Simulation summary

## jeppeite (potassium hexatitanate), (010) face, outermost layer K2Ti6O13, subsurface K2Ti6O13
r2SCAN results
filled surface-state level above E_v: 0.25 eV
isotropic surface stress f (tensile positive): 1.7 N/m